Simulation summary

MgBe2Se3 [Cmc21] by HSE06 → total magnetic moment per formula unit 0.00 μB
TaB$_{2}$C [Pmma, no. 51] by r2SCAN → M$_{tot}$ 0.00 μB per formula unit
Bi$_{2}$RuAlO$_{6}$ (bismuth ruthenium aluminum oxide) [R-3, no. 148] by PBE+U (remark: another spin order may be lower) → net magnetic moment 0.88 μB/formula unit
kosmochlor (NaCrSi$_{2}$O$_{6}$) by r2SCAN0 → net moment per formula unit 3.0 μB
Cu$_{2}$Hg$_{2}$SiSe$_{5}$ [P-4, no. 81] by r2SCAN+rVV10 → net magnetic moment 0.00 μB per formula unit
C15 ZrZn2 [Fd-3m] by r2SCAN → total magnetic moment per formula unit 1.10 μB
Li$_{3}$Tl$_{2}$Cd$_{6}$InTe$_{4}$Se$_{8}$ [P2, no. 3] by r2SCAN+rVV10 → magnetic moment 0.00 μB per formula unit
orthorhombic PdSe$_{2}$ by r2SCAN+rVV10 → magnetic moment 0.00 μB per formula unit
K2Ba2GaGe2 [P-3m1] by r2SCAN → M$_{tot}$ 0.00 μB per formula unit
TiMnIr8 [P4/m] by HSE06 (remark: another spin order may be lower) → net magnetic moment 3.70 μB per formula unit
GdMn2Si2 [I4/mmm] by PBEsol (remark: another spin order may be lower) → net magnetic moment 10.34 μB/formula unit
SrLaF$_{5}$ (strontium lanthanum fluoride) [P4/mmm, no. 123] by r2SCANh → magnetic moment 0.00 μB/formula unit